Computed values

At the r2SCAN+rVV10 level, Y3SiTe2 (space group C2/c) shows a N(EF) with SOC of 0.31 per eV per atom.
According to MACE-MPA-0 (machine-learned potential), Zr2HfN3 (space group Immm) has a VRH shear modulus G of 129.1 GPa, a polycrystalline Young's modulus (Hill) of 332.3 GPa, a Poisson's ratio from the Hill-averaged bulk and shear moduli of 0.287, a polycrystalline longitudinal sound velocity of 6.829 km/s, an aggregate shear-wave velocity VS of 3.735 km/s and a θD^el of 540.9 K.